First-principles data

| Formula | Symmetry | Theory | States at the Fermi level [per eV per atom] |
|---|---|---|---|
| CaY3Mn4O12 | Pm | r2SCAN+U | 0.072 |